Computed values

Task: estimate the r2SCAN meta-GGA result for Sr2RuZnO6 in I4/m.
Answer: formation energy -2.07 eV per atom

Q: What does r²SCAN+rVV10 give for ULMOF-2 (C14H8Li2O4)?
A: The formation energy is -0.48 eV per atom.

Q: What does DFT (PBEsol) give for Rh2Co5 in R-3m?
A: The formation energy is 0.09 eV per atom.

Task: estimate the r2SCAN meta-GGA result for CaPbTi2O6 in Pmn2_1.
Answer: formation energy -2.96 eV per atom

Task: estimate the PET-OMAD-S (machine-learned potential) result for PdInSn in F-43m.
Answer: formation energy -0.45 eV per atom

Q: What does HSE06 hybrid DFT give for LaCoIrAsP in C222?
A: The formation energy is -0.86 eV per atom.

Task: estimate the DFT (PBEsol) result for InBiTeSe in R-3m (2/2 superlattice).
Answer: formation energy -0.30 eV per atom

Q: What does DFT (PBEsol) give for Cd3ZnTe4 in R3m?
A: The formation energy is -0.37 eV per atom.

Task: estimate the r²SCAN+U result for NaTl2NpBr6 in P21/c.
Answer: formation energy -1.55 eV per atom

Q: What does r²SCAN+rVV10 give for MgCd3Te4 in I-42m?
A: The formation energy is -0.64 eV per atom.

Q: What does r2SCAN meta-GGA give for La5In3S in P-1?
A: The formation energy is -0.99 eV per atom.

Q: What does r²SCAN+rVV10 give for a random alloy of ZnSnSb1.5As0.5 in I-42d?
A: The formation energy is -0.11 eV per atom.